DFT results

We ran DFT-PBE on an O_{N} center (site 2 of 2) in beta-Si3N4 (1 out of 16) (remark: doubtful) and found that its total magnetic moment per cell is 0.106 μB and its largest single-site spin moment (m_max) is 0.006 μB.
When Ta4NbSi2B in Ima2, no. 46 is calculated with DFT-PBE, the density is 12.15 g/cm3, the signed distance to the hull of all other phases (positive above) is 16 meV per atom, the cohesive energy Ec is 7.51 eV per atom and the density of states at the Fermi level is 0.19 per eV per atom.
In experiments on KF (Fm-3m), the band gap is 10.7 eV (rocksalt). When B1 KF is calculated with GW (G₀W₀@PBE), the computed energy band gap is 9.82 eV.
We ran DFT-PBEsol on NaSbN2 in R-3m, no. 166 and found that its lowest Γ-point phonon frequency excluding acoustic modes (imaginary reported as negative) is 137.5 cm^-1, its mean phonon thermal conductivity κph at a temperature of 300 K is 19.38 W/m-K, its κL (⊥ c, 300 K) is 26.58 W/m-K, its c-axis lattice thermal conductivity at room temperature is 4.974 W/m-K and its isotropic average of the lattice thermal conductivity tensor at room temperature in the absence of isotopic disorder is 19.53 W/m-K.